crystal  symmetry  case  method  result
Hf3ZrBi2P2  P3m1  -  hybrid DFT (HSE06)  electronic DOS in a window of about ±0.2 eV centered on the Fermi energy 0.207 states/eV per atom
Pd$_{2}$Ge  P6$_{3}$/mmc  -  vdW-DF-C09  electronic DOS in a window of about ±0.2 eV centered on the Fermi energy 0.541 states/eV per atom
Sc$_{2}$C  P-3m1  -  hybrid DFT (HSE06)  electronic DOS in a window of about ±0.2 eV centered on the Fermi energy 0.530 states/eV per atom; avg. Fermi velocity v$_{F}$ 2.731 10⁵ m/s
Pb4HgSe5  I4/mmm  -  GAM  electronic DOS in a window of about ±0.2 eV centered on the Fermi energy 0.097 states/eV per atom
Sn$_{2}$CuLa$_{8}$(010) surface  P-1  19.3 Å film  HSE03  electronic DOS in a window of about ±0.2 eV centered on the Fermi energy 0.816 states/eV per atom
Zr2PdCu3Al2  P3m1  -  hybrid DFT (HSE06)  electronic DOS in a window of about ±0.2 eV centered on the Fermi energy 0.265 states/eV per atom
ZnRh$_{4}$Sc$_{3}$(10-10) surface  R-3m  6.4 Å film  HISS  electronic DOS in a window of about ±0.2 eV centered on the Fermi energy 0.320 states/eV per atom
Ag$_{3}$Cd$_{2}$Sr  P6/mmm  -  HSEsol  electronic DOS in a window of about ±0.2 eV centered on the Fermi energy 0.287 states/eV per atom